DFT results

Task: estimate the r²SCAN result for orthorhombic magnesium metavanadate [Pnma].
Answer: magnetic moment 0.00 μB/formula unit

Q: What does r²SCAN give for tetragonal Ni2CoSc4 [I4/mmm]?
A: The magnetic moment is 1.7 μB/formula unit.

Q: What does r²SCAN give for trigonal CoYTeO6 [P-31c]?
A: The magnetic moment is 0.00 μB/formula unit.

Task: estimate the r²SCAN result for tetragonal AlInPt [P4/nmm].
Answer: magnetic moment 0.00 μB/formula unit

Q: What does r²SCAN give for Er2In2S [R-3m] (remark: another spin order may be lower)?
A: The magnetic moment is 5.33 μB/formula unit.

Task: estimate the r²SCAN+U result for MnSeO3 [P21/c].
Answer: magnetic moment 0.00 μB/formula unit

Task: estimate the PBEsol+SOC result for cubic Rh2MnSc [Fm-3m].
Answer: magnetic moment 4.27 μB/formula unit

Q: What does PBEsol give for cubic ReK3H6 [Fm-3m] (remark: other calculations of this phase find no net moment)?
A: The magnetic moment is 2.0 μB/formula unit.

Q: What does r²SCAN give for trigonal TiGa2SrN4 [P3_121]?
A: The magnetic moment is 0.00 μB/formula unit.

Q: What does r²SCAN give for Ag2ZnSiS4 [Pc]?
A: The magnetic moment is 0.00 μB/formula unit.

Task: estimate the r²SCAN+rVV10 result for hexagonal BiRb3.
Answer: magnetic moment 0.00 μB/formula unit

Q: What does r²SCAN give for Zr5Cd4SnB8 [R3m]?
A: The magnetic moment is 0.00 μB/formula unit.

Task: estimate the r²SCAN result for rhombohedral Mo3NbO11 [R3m] (remark: the magnetic order is undecided).
Answer: magnetic moment 1.00 μB/formula unit

Task: estimate the vdW-DF-cx result for GaSe [Pa-3].
Answer: magnetic moment 0.00 μB/formula unit

Q: What does r²SCAN+U give for orthorhombic VCr2O6 [Fdd2]?
A: The magnetic moment is 5.00 μB/formula unit.

Q: What does PBEsol give for L10 CoPt [P4/mmm]?
A: The magnetic moment is 2.18 μB/formula unit.

Task: estimate the r²SCAN result for Rb2(N3)Br [R-3m].
Answer: magnetic moment 0.00 μB/formula unit

Task: estimate the r²SCAN result for M-gadolinium tantalate.
Answer: magnetic moment 0.00 μB/formula unit

Task: estimate the PW91 result for monoclinic NiCo4Rh [Cm] (remark: another spin order may be lower).
Answer: magnetic moment 8.22 μB/formula unit

Q: What does r²SCAN+U+rVV10 give for orthorhombic MoCsCl3 [Cmcm]?
A: The magnetic moment is 0.00 μB/formula unit.

Q: What does HSE06 give for hexagonal InCo3AuNi [P-6m2] (remark: another spin order may be lower)?
A: The magnetic moment is 6.17 μB/formula unit.

Task: estimate the TM result for monoclinic Pd3Fe5Mn2 [P2/m] (remark: doubtful; another spin order may be lower).
Answer: magnetic moment 9.38 μB/formula unit

Q: What does r²SCANh give for Cu16GeB16Se15S16 [P1]?
A: The magnetic moment is 0.00 μB/formula unit.

Q: What does OFR2 give for tetragonal ZnCoY2 [P4/mmm] (remark: other calculations of this phase find no net moment)?
A: The magnetic moment is 0.57 μB/formula unit.

Q: What does vdW-DF-cx give for Mn2P2As3Cl3 [P31m] (remark: another spin order may be lower)?
A: The magnetic moment is 8.69 μB/formula unit.

Task: estimate the LDA result for monoclinic Ni8MnFe3 [C2/m] (remark: another spin order may be lower).
Answer: magnetic moment 15.13 μB/formula unit

Q: What does r²SCAN+rVV10 give for CdSe [P3221]?
A: The magnetic moment is 0.00 μB/formula unit.

Q: What does r²SCAN give for ZrCrSi [I4/mmm]?
A: The magnetic moment is 0.00 μB/formula unit.

Task: estimate the PBEsol result for cubic cesium hexachlororuthenate(IV) [Fm-3m] (remark: other calculations of this phase find no net moment).
Answer: magnetic moment 2.00 μB/formula unit

Q: What does r²SCAN give for rhombohedral ZnCo4Mn3 [R-3m] (remark: another spin order may be lower)?
A: The magnetic moment is 14.91 μB/formula unit.

Task: estimate the r²SCAN+U+rVV10 result for monoclinic chromium(III) chloride.
Answer: magnetic moment 3.0 μB/formula unit

Q: What does r²SCAN+U give for rhombohedral Co3NiZnO8 [R3m]?
A: The magnetic moment is 0.00 μB/formula unit.